Computed values

When a sheet of MgI2 (two layers, turned 180°, I over I) is calculated with PET-MAD-S 1.6+D3(BJ) (machine-learned potential), the interlayer binding energy of the bilayer is 0.127 J/m².
When a 2D sheet of BiSbTe3 (parallel-stacked bilayer, Te on top of Sb) is calculated with PBE+D3(BJ), the interlayer binding energy of the bilayer is 0.385 J/m².
When a 2D sheet of WSSe (bilayer, 0° twist, Se at the hollow site) is calculated with PET-OMat-S+D3(BJ) (machine-learned potential), the interlayer binding energy of the bilayer is 0.533 J/m².
We ran LDA on a 2D sheet of Sb2Se2Te (bilayer, 180° twist, Se on top of Se) and found that its interlayer binding energy of the bilayer is 0.105 J/m².